Computed values

| Formula | Symmetry | Theory | Result |
|---|---|---|---|
| Sc3Cu2Au | P-3m1 | r2SCAN meta-GGA | Bader volume averaged over Sc sites 11.4 Å³; Bader volume averaged over Cu sites 21.8 Å³; Bader volume averaged over Au sites 29.3 Å³ |
| ordered Rb1.5Li0.5USe3 | #12 | r2SCAN+rVV10 | Bader volume averaged over Rb sites 28.3 Å³; Bader volume averaged over Li sites 4.5 Å³; Bader volume averaged over U sites 21.0 Å³; Bader volume averaged over Se sites 38.7 Å³ |
| C8H9ClO2 | #62 | r2SCAN+rVV10 | Bader volume averaged over C sites 9.4 Å³; Bader volume averaged over H sites 6.1 Å³; Bader volume averaged over O sites 14.1 Å³; Bader volume averaged over Cl sites 28.9 Å³ |
| La5As4Se | #12 | r2SCAN+rVV10 | Bader volume averaged over La sites 23.1 Å³; Bader volume averaged over As sites 35.5 Å³; Bader volume averaged over Se sites 34.2 Å³ |
| Ta2Fe7 | #69 | r2SCAN meta-GGA | Bader volume averaged over Ta sites 14.7 Å³; Bader volume averaged over Fe sites 12.4 Å³ |
| stannite CuZn2InSe4 | - | r2SCAN meta-GGA | Bader volume averaged over Cu sites 15.5 Å³; Bader volume averaged over Zn sites 14.9 Å³; Bader volume averaged over In sites 20.8 Å³; Bader volume averaged over Se sites 30.7 Å³ |
| Co2RhIr | #119 | r2SCAN meta-GGA | Bader volume averaged over Co sites 10.0 Å³; Bader volume averaged over Rh sites 14.0 Å³; Bader volume averaged over Ir sites 16.2 Å³ |
| YRh4GaSn2 | R-3m | r2SCAN meta-GGA | Bader volume averaged over Y sites 14.2 Å³; Bader volume averaged over Rh sites 18.9 Å³; Bader volume averaged over Ga sites 11.5 Å³; Bader volume averaged over Sn sites 17.6 Å³ |